First-principles data

Task: estimate the PBEsol result for KO3Br (space group R3m) (+3.6% (0001) biaxial strain, out-of-plane dimension fixed).
Answer: CBM effective mass 0.73 mₑ

Q: What does PBE give for Li2O (space group Fm-3m)?
A: The CBM effective mass is 0.66 mₑ.

Experiment gives unstrained SrO (Fm-3m) an electron mass of 0.77 m_e (polaron, Hall mobility).
Q: What does PBEsol give for rock-salt SrO (space group Fm-3m) ((111) biaxial strain, ε = +1%)?
A: The CBM effective mass is 0.50 mₑ.

Q: What does SCAN give for the aluminum gallium sulfide AlGaS3 (space group R3c) (remark: doubtful)?
A: The CBM effective mass is 0.23 mₑ.

Q: What does r2SCAN give for BeZnS2 (space group P-4m2) (-3.6% uniaxial strain along [100])?
A: The CBM effective mass is 0.40 mₑ.

Q: What does r²SCAN+rVV10 give for the thallium chromium tin sulfide TlCrSn2S6 (space group P-31m)?
A: The CBM effective mass is 0.86 mₑ.

Q: What does LDA give for the magnesium lead selenide Mg3PbSe4 (space group P-43m)?
A: The CBM effective mass is 0.91 mₑ.

Experiment gives unstrained SiC (zincblende, F-43m) an electron mass of 0.31 m_e.
Q: What does PBE give for 3C-SiC (-2% strain applied along the [001] axis) (remark: doubtful: the result may have an error that comes from the set-up or the analysis)?
A: The CBM effective mass is 0.30 mₑ.